Calculated properties

Crystal, Space group, Functional, Result, lab value
SbTaO4, I41/a, r2SCAN+D3(BJ), mean electronic relative permittivity 6.465; long-wavelength refractive index (mean over directions) 2.543; birefringence (extraordinary less ordinary index) -0.177, "SbTaO4 (stibiotantalite, Pna21): refractive index 2.46 (single crystal, at 589 nm, greatest principal value), size of the birefringence 0.08 (single crystal, at 589 nm)"
SrPbSiO4, P212121, r2SCAN shifted to the HSE06 gap + spin-orbit coupling, onset of direct absorption at 1 per μm 4.58 eV; computed onset above band gap 0.02 eV; onset of direct absorption at 10 per μm 4.68 eV; direct absorption at 589 nm 0.00 per μm; efficiency of an ideal solar cell 0.5 μm thick by direct absorption 0.0 %, -
MnFe3Sn2(PO4)6, R3, r2SCAN+U, "electrons per atom (filled shells, Sn 5p) 0.9; band centre from the valence band top (filled shells, Sn 5p) -7.90 eV; electrons per atom (filled shells, P 3p) 1.0; band centre from the valence band top (filled shells, P 3p) -7.16 eV; electrons per atom (filled shells, O 2p) 5.0; band centre from the valence band top (filled shells, O 2p) -5.00 eV", -
"VSi2 on top of Si(111), with Mo segregated at the interface", -, r²SCAN, interface energy 1.46 J/m², -